compound  symmetry  case  theory  remark  result
Al2 Ir1 Pt1 Sn2 Y3  Amm2  -  r²SCAN  -  Y 4d orbital occupancy per atom 2.1; occupied Y 4d band center relative to the Fermi level -2.32 eV; Ir 5d orbital occupancy per atom 8.1; occupied Ir 5d band center relative to the Fermi level -2.62 eV; Pt 5d orbital occupancy per atom 9.0; occupied Pt 5d band center relative to the Fermi level -3.16 eV
Sr5Ga2Ge  I4/mcm  -  r²SCAN  -  electronic DOS at the Fermi energy 0.48 per eV per atom
As2 Au1 Ba2  C2/m  -  r2SCAN+rVV10  -  C46 2.2 GPa
Cl2 Cr3 F6 K2  P21/c  -  r2SCAN+U  -  band gap pressure coefficient 22.5 meV/GPa; computed hydrostatic deformation potential of the gap (dE_g/dlnV) -0.85 eV; computed volume deformation potential of the minimum direct band gap -0.87 eV; normalized volume derivative of the magnetic moment, (V/M)(dM/dV) 0.07; B 37.7 GPa
Nb2MoO8  P1  +1.6% biaxial strain in the (001) plane  r²SCAN  -  lowest q = 0 optical phonon frequency ν_opt (minus sign if imaginary) 62.92 cm^-1; one-third of the trace of the high-frequency dielectric tensor 4.669; static refractive index n(0) averaged over directions 2.161
Ag1 Sc1 Zr1  C2/m  -  r²SCAN  -  average volume of scandium atoms by Bader partitioning 12.9 Å3; average volume of zirconium atoms by Bader partitioning 25.3 Å3; average volume of silver atoms by Bader partitioning 25.3 Å3
C5H11NO5  Cc  at 6 GPa  optB88-vdW  -  computed energy gap 4.8 eV
Br6 Gd1 Rh1  C2  -  r2SCAN+rVV10  -  in-plane electron mass 3.4 m_e; density of states effective mass for electrons 3.3 m_e; 300 K effective density of conduction-band states NC 1.5e+20 cm^-3; energy separation to the next conduction band of the same spin 0.14 eV; energy offset to the CBM of the other spin channel 0.02 eV; mh* 2.4 m_e
cadmium phosphorus triselenide (Cd2P2Se6)  C2/m  -  r2SCAN+rVV10  -  distance between the nearest phosphorus and selenium atoms 2.19 Å; distance between the nearest cadmium and selenium atoms 2.83 Å
ZrGa2  P6/mmm  -  r²SCAN  doubtful  mean Fermi velocity ⟨vF⟩ 4.832 10⁵ m/s
Lu1 S3 Sm1  Cmcm  -  r2SCAN shifted to the HSE06 gap  -  long-wavelength refractive index 2.56; ε∞ 6.57; real refractive index (589 nm) 2.75; long-wavelength refractive-index anisotropy 0.091; double refraction for 589 nm light 0.125; threshold energy for direct absorption of 1 per micrometer 2.59 eV
1L-MgBr2/1L-PtSeS  -  -  r2SCAN+rVV10 with HSE06 band edges  this method failed a lab check: barrier for holes  ΔEv (PtSeS relative to MgBr2) 1.33 eV